hexagonal rubidium hexafluoromanganate(IV) / DFT-PBE / unit cell volume: 316.3 Å³ / number of formula units Z: 2 / volume per atom: 17.57 Å³
RbCdCl3 (rubidium cadmium chloride) (space group Pnma) / DFT-PBE / unit cell volume (Z = 4): 582.8 Å³
Bi2MoO6 (space group Cmce) / DFT (r2SCAN) / unit cell volume (Z = 4): 481.7 Å³ / volume per atom: 13.38 Å³
Li2PtAl (space group F-43m) / rev-vdW-DF2 / unit cell volume (16 atoms): 219.5 Å³ / volume per atom: 13.72 Å³
Ge3SiO8 (space group Pmmm) / rigid-ion Morse (force field) / unit cell volume: 109.7 Å³ / number of atoms in the cell: 12
Co4Ni3 (space group P63/m) / DFT (r2SCAN) / unit cell volume: 148.4 Å³ / number of atoms in the cell: 14
Cs4Co3O8 (space group P-4) / r2SCAN+U / unit cell volume (Z = 1): 296.2 Å³
K2Hg(SeO3)2 (space group R-3m) / DFT (r2SCAN) / unit cell volume (hexagonal axes): 545.5 Å³ / number of formula units Z: 3
InGa4AlSb6 (space group Cm) / DFT-PBEsol / unit cell volume (24 atoms): 708.5 Å³
AgAlS2 (space group Ama2) / DFT-PBEsol / unit cell volume (32 atoms): 667.0 Å³
TaCoGe (space group P6_3mc) / SOGGA11 / unit cell volume (Z = 2): 91.47 Å³
rhombohedral AlLaO3 (space group R-3c) / MACE-MPA-0 (machine-learned potential) / unit cell volume (hexagonal axes): 335.2 Å³ / number of atoms in the cell: 30
Sr2GaGe (space group Amm2) / DFT (r2SCAN) / unit cell volume (8 atoms): 238.9 Å³
HfZrF8 (space group P2) / PBE+D3(BJ) / unit cell volume: 124.2 Å³ / number of atoms in the cell: 10
wurtzite gallium arsenide / DFT (r2SCAN) / unit cell volume: 91.00 Å³ / number of atoms in the cell: 4 / volume per atom: 22.75 Å³
BaSrCa2Sn2 (space group Pmn2_1) / DFT (r2SCAN) / unit cell volume (12 atoms): 439.2 Å³ / volume per atom: 36.60 Å³
HfNI (hafnium nitride iodide) (space group R-3m) / SevenNet-0+D3(BJ) (machine-learned potential) / unit cell volume (hexagonal axes, 18 atoms): 363.6 Å³
Rb2NpI2Cl4 (space group C2/m) / r2SCAN+rVV10 / unit cell volume: 641.9 Å³ / number of atoms in the cell: 18
Sc4Pd3Au (space group Pm) / MACE-MPA-0 (machine-learned potential) / unit cell volume (Z = 1): 156.0 Å³
CaCo2Si2 (space group I4/mmm) / PET-OMat-S (machine-learned potential) / unit cell volume: 150.4 Å³ / number of formula units Z: 2 / volume per atom: 15.04 Å³
LuNb2Al4 (space group I4/mmm) / PET-OMat-S (machine-learned potential) / unit cell volume (14 atoms): 257.0 Å³
TaV2W2Mo (space group Amm2) / r2SCAN+SOC / unit cell volume (Z = 2): 183.6 Å³
ScSbTe (space group Pnma) / vdW-DF-cx / unit cell volume: 296.4 Å³ / number of formula units Z: 4 / volume per atom: 24.70 Å³
CsB5O8 (space group Pnma) / DFT (r2SCAN) / unit cell volume: 640.1 Å³ / number of formula units Z: 4 / volume per atom: 11.43 Å³